First-principles data

With MACE-MPA-0 (machine-learned potential), we obtain for CuZnO2 (P3m1) a cell volume (4 atoms) of 48.29 Å³.

With MACE-MPA-0 (machine-learned potential), we obtain for sodium gallate (Pna21, orthorhombic) a cell volume of 220.2 Å³ and a number of atoms in the cell of 16.

With DFT (LDA), we obtain for antifluorite magnesium silicide a cell volume (Z = 4) of 244.8 Å³.

Calculations on BaCa3Te4 (Pm-3m, cubic) with MS2 yield a cell volume of 286.1 Å³, a number of formula units Z of 1 and a volume per atom of 35.76 Å³.

With LAK, we obtain for cadmium telluride (P63/mmc, hexagonal) a cell volume of 122.3 Å³, a number of atoms in the cell of 4 and a volume per atom of 30.56 Å³.

With DFT (r2SCAN), we obtain for Cd4TeS3 (P-43m) a cell volume (8 atoms) of 220.7 Å³.

Calculations on Ca3MgS4 (Pm-3m, cubic) with PET-MAD-S 1.6 (machine-learned potential) yield a cell volume (8 atoms) of 175.7 Å³ and a volume per atom of 21.96 Å³.

Calculations on SrTa2As2O11 (Cm, monoclinic) with DFT (r2SCAN) yield a cell volume (Z = 2) of 471.4 Å³ and a volume per atom of 14.73 Å³.

With vdW-DF3-opt2, we obtain for Na2CdGe2Se6 (Cc, monoclinic) a cell volume of 1203 Å³, a number of atoms in the cell of 44 and a volume per atom of 27.35 Å³.

Calculations on Ba3RuP3 (C2/m, monoclinic) with DFT (r2SCAN) yield a cell volume of 867.2 Å³, a number of formula units Z of 4 and a volume per atom of 30.97 Å³.

With PET-OMat-S (machine-learned potential), we obtain for CaLa5 (C2/m, monoclinic) a cell volume (12 atoms) of 456.0 Å³.

Calculations on K2NiF4-type strontium orthotitanate with AM05 yield a cell volume of 188.4 Å³ and a number of atoms in the cell of 14.

Calculations on ZrBr2 (R3m) with optB86b-vdW yield a cell volume (hexagonal axes) of 222.4 Å³ and a number of atoms in the cell of 9.

Calculations on spinel ZnGa2O4 (Fd-3m) with DFT (r2SCAN) yield a cell volume of 577.4 Å³ and a number of atoms in the cell of 56.

Calculations on GaAlAsSb (P3m1, trigonal) with SevenNet-0 (machine-learned potential) yield a cell volume of 106.0 Å³ and a number of formula units Z of 1.

With DFT (LDA), we obtain for hafnium ditelluride (P63/mmc, hexagonal) a cell volume of 169.1 Å³ and a number of formula units Z of 2.

Calculations on C49 titanium disilicide with HSEsol yield a cell volume of 164.6 Å³ and a number of formula units Z of 4.

Calculations on carbon dioxide (P42/mnm, tetragonal) with SevenNet-l3i5+D3(BJ) (machine-learned potential) yield a cell volume of 86.04 Å³, a number of atoms in the cell of 6 and a volume per atom of 14.34 Å³.

Calculations on Zr2SbSe5I (C2/m) with r²SCAN+rVV10 yield a cell volume (Z = 4) of 1028 Å³.

With DFT (r2SCAN), we obtain for Zn2Al2S5 (C2, monoclinic) a cell volume (18 atoms) of 372.6 Å³.

Calculations on Ag2Al (I4/mmm, tetragonal) with DFT (r2SCAN) yield a cell volume (Z = 2) of 98.02 Å³.

With SevenNet-0 (machine-learned potential), we obtain for LaYMg2Cd4 (P4/mmm) a cell volume (8 atoms) of 198.8 Å³.

With r²SCAN+rVV10, we obtain for NaRuIrO6 (P312) a cell volume (Z = 1) of 111.3 Å³ and a volume per atom of 12.37 Å³.

Calculations on Na4SnPb3Br12 (I4/m, tetragonal) with MACE-MPA-0+D3(BJ) (machine-learned potential) yield a cell volume of 1445 Å³, a number of atoms in the cell of 40 and a volume per atom of 36.13 Å³.

Calculations on AlPbSb (P-3m1, trigonal) with MACE-MPA-0 (machine-learned potential) (remark: doubtful: it relaxed to a cell whose proportions differ from the given one's by over 8%) yield a cell volume of 206.6 Å³ and a number of atoms in the cell of 6.

With DFT (r2SCAN), we obtain for YThB8 (Cmmm, orthorhombic) a cell volume of 420.8 Å³, a number of atoms in the cell of 40 and a volume per atom of 10.52 Å³.

Calculations on ordered TaGe0.75Sn0.25 (Pm, monoclinic) with PET-OMat-S (machine-learned potential) yield a cell volume of 155.0 Å³ and a number of atoms in the cell of 8.

With DFT (r2SCAN), we obtain for LiZnAl4Sb5 (I-4, tetragonal) a cell volume (Z = 2) of 594.4 Å³ and a volume per atom of 27.02 Å³.

Calculations on Rb2PdAgF6 (Fm-3m) with SevenNet-l3i5 (machine-learned potential) yield a cell volume (40 atoms) of 689.5 Å³.

With SevenNet-l3i5+D3(BJ) (machine-learned potential), we obtain for osmium diselenide (Pnnm, orthorhombic) a cell volume of 109.6 Å³, a number of formula units Z of 2 and a volume per atom of 18.27 Å³.

With SG4, we obtain for Y3Pd2Al (P4/mmm) a cell volume (6 atoms) of 129.3 Å³.

With DFT (PBEsol), we obtain for Rb2Li2HfSe4 (C222, orthorhombic) a cell volume (Z = 2) of 520.1 Å³.